{"formula": "fcc Ti", "xc": "EAM (force field)", "unit cell volume [Å³]": 71.72, "number of atoms in the cell": 4}
{"formula": "Bi4S4ICl3", "sg": "Pm, #6", "xc": "r2SCAN+D3(BJ)", "unit cell volume [Å³]": 326.7, "number of atoms in the cell": 12}